{"compound": "BaAg2Br4", "space_group": "I-42d, No. 122", "method": "r²SCAN+rVV10", "electron eff. mass (ab plane) [m_e]": 0.34, "me* along c [m_e]": 0.33}
{"compound": "Pt4SeS3", "space_group": "I-42m, No. 121", "method": "r²SCAN", "conduction-band effective mass [m_e]": 0.95}